Simulation summary

LiZrAs (P4/nmm, tetragonal)
functional: r2SCAN
relative energy of the half-Heusler form: 352 meV per atom